DFT results

lammerite (Cu3(AsO4)2) [P2_1/c], neutral copper-site vacancy (V_Cu), Wyckoff position 2a at (0, 0, 0), Cu-rich limit
functional: DFT (r2SCAN)
unrelaxed formation energy: 4.55 eV

Fe4 Si2 Y1 [Pnnm], neutral yttrium-site vacancy (V_Y), Y-rich
functional: DFT (r2SCAN)
unrelaxed formation energy: 4.60 eV
change of net moment: -0.2 μB

VSbS4 [C2/m], neutral S vacancy, site 4i at 0.38 0 0.73, S-rich
functional: r2SCAN+rVV10
unrelaxed formation energy: 2.61 eV
change of net moment: 0.0 μB

BaBAsO5 [P3121], neutral As vacancy, As-rich
functional: DFT (r2SCAN)
unrelaxed formation energy: 12.38 eV
change of net moment: 1 μB

CuAsSe [Pbcn], neutral As vacancy, site 8d at 0.02 0.35 0.85, As-rich
functional: DFT (r2SCAN)
remark: ends as Cu on As's site beside a vacancy of Cu
unrelaxed formation energy: 1.46 eV

Pt2Sc2O7 [Fd-3m], neutral Sc vacancy, Sc-rich
functional: DFT (r2SCAN)
unrelaxed formation energy: 14.21 eV
change of net moment: 3 μB

RhZn [Pm-3m], neutral Zn vacancy, Zn-rich
functional: DFT (r2SCAN)
remark: ends as Rh on Zn's site beside a vacancy of Rh
unrelaxed formation energy: 3.47 eV
change of net moment: 0.0 μB

CsCl-type ScZn, neutral zinc-site vacancy (V_Zn), Zn-rich
functional: DFT (r2SCAN)
unrelaxed formation energy: 1.81 eV
change of net moment: 0.0 μB

AuCu3-type YbIn3, neutral indium-site vacancy (V_In), In-rich
functional: DFT (r2SCAN)
unrelaxed formation energy: 1.22 eV
change of net moment: 0.0 μB

N1 O3 Sr2 Ta1 [Cmcm], neutral tantalum-site vacancy (V_Ta), Ta-rich
functional: DFT (r2SCAN)
unrelaxed formation energy: 17.18 eV
change of net moment: 1 μB

Ba4 K1 O1 Sb3 [I4/mcm], neutral oxygen-site vacancy (V_O), O-rich
functional: r2SCAN+rVV10
unrelaxed formation energy: 6.48 eV
change of net moment: 0.0 μB

Ge8 Mn11 [Pnma], neutral manganese-site vacancy (V_Mn), 4c position, (x, y, z) = (0.37, 0.25, 0.49), manganese-rich environment
functional: DFT (r2SCAN)
unrelaxed formation energy: 1.12 eV
change of net moment: -2.8 μB

Co1 P1 [Pnma], neutral cobalt-site vacancy (V_Co), Co-rich
functional: DFT (r2SCAN)
unrelaxed formation energy: 1.72 eV
change of net moment: -2 μB

Ni1 Pr1 Zn1 [P-62m], neutral praseodymium-site vacancy (V_Pr), Pr-rich
functional: DFT (r2SCAN)
unrelaxed formation energy: 3.47 eV
change of net moment without 4f moments: 0.0 μB